DFT results

r²SCAN gives Cu2MnSiS4 in I-42m an energy above hull of 0.0 meV/atom, a cohesive energy of 4.15 eV/atom and a density of 3.83 g/cm³. Experiment gives Cu2MnSiS4 (orthorhombic, Pmn21) a density of 3.8 g/cm³.
r²SCAN predicts that the sodium copper aluminum phosphide Na2CuAlP2 in Ibam has an energy above hull of 0.0 meV/atom, a cohesive energy of 3.32 eV/atom and a density of 3.06 g/cm³.
r²SCAN predicts that the potassium sodium lead fluoride KNa2PbF8 in P2/m has an energy above hull of 22 meV/atom, a cohesive energy of 3.50 eV/atom, a density of 3.81 g/cm³ and a formation energy with spin-orbit coupling of -2.405 eV/atom.
r²SCAN gives Sr2Ir(OH)8 in P2_1/c an energy above hull of 0.0 meV/atom, a cohesive energy of 4.27 eV/atom, a density of 4.63 g/cm³ and a formation energy with spin-orbit coupling of -1.537 eV/atom.
r²SCAN gives the samarium ruthenium oxide Sm6RuO12 in R-3 (remark: 4f levels left out) an energy above hull of 31 meV/atom, a density of 7.24 g/cm³ and a net moment without 4f moments of 2 μB per formula unit.
r2SCAN+rVV10 predicts that AgAlTe2 in Pmn21 has an energy above hull of 82 meV/atom, a cohesive energy of 3.30 eV/atom, a density of 5.31 g/cm³ and a formation energy with spin-orbit coupling of -0.306 eV/atom.
r2SCAN+U gives CrRhSbO6 in P4_2nm an energy above hull of 24 meV/atom, a density of 6.46 g/cm³ and a formation energy with spin-orbit coupling of -1.655 eV/atom.
r2SCAN+rVV10 predicts that Rb3Nd2AcS6 in C2/m (remark: 4f levels left out) has an energy above hull of 5 meV/atom and a density of 4.42 g/cm³.
r²SCAN gives KH2PO4 in P-1 an energy above hull of 7 meV/atom, a cohesive energy of 4.49 eV/atom and a density of 2.33 g/cm³. When KH2PO4 (I-42d) is measured, the density is 2.34 g/cm³ (single crystal, at 273 or 293 K).
r²SCAN gives SrLaON in Pmma an energy above hull of 91 meV/atom, a cohesive energy of 5.50 eV/atom and a density of 5.12 g/cm³.
r²SCAN predicts that the sodium palladium aluminum fluoride NaPdAlF6 in P-31c has an energy above hull of 28 meV/atom, a cohesive energy of 4.41 eV/atom and a density of 3.95 g/cm³.
r2SCAN+rVV10 predicts that the zirconium vanadium sulfide Zr3VS8 in R-3m has an energy above hull of 82 meV/atom, a cohesive energy of 5.50 eV/atom and a density of 3.62 g/cm³.